First-principles data

r²SCAN+rVV10 predicts that MgZnO2 (magnesium zinc oxide) in Pmc21 has a bulk modulus of 139 GPa. r2SCAN gives NiRh4Si2 in R-3m a bulk modulus of 230 GPa. r2SCAN predicts that ZnSnSSe in Cm has a bulk modulus of 8 GPa. PET-OMAD-S (machine-learned potential) gives In5As2Sb3 in R-3m a bulk modulus of 56 GPa. r2SCAN gives the Ti-Ta-Tl compound Ti2TaTl in Cmcm a bulk modulus of 132 GPa. r2SCAN predicts that Cr4As3P in Pmm2 has a bulk modulus of 106 GPa. r2SCAN predicts that Co5B16 (cobalt boride) in Pmma has a bulk modulus of 275 GPa. r2SCAN predicts that PdNi3TiHf2As4 in Pm has a bulk modulus of 146 GPa. r2SCAN predicts that Ti3O3N2 in Cm has a bulk modulus of 197 GPa. r2SCAN predicts that Gd3CdAlS7 (gadolinium cadmium aluminum sulfide) in P63 has a bulk modulus of 59 GPa. r2SCAN predicts that phenakite-type lithium zinc phosphate has a bulk modulus of 87 GPa. r2SCAN predicts that La3Rh2IrSn3 in P-62m has a bulk modulus of 103 GPa. PBEsol predicts that MgNb2O4 (magnesium niobium oxide) in Pbcm has a bulk modulus of 168 GPa. r²SCAN+U gives CuMg6CoO8 (copper magnesium cobalt oxide) in P4/mmm a bulk modulus of 175 GPa. r²SCAN+rVV10 predicts that the Sr-Au-Ga compound Sr6Au2Ga in Fmmm has a bulk modulus of 25 GPa. r2SCAN gives the Pt-Ag compound Pt3Ag2 in R-3m a bulk modulus of 196 GPa.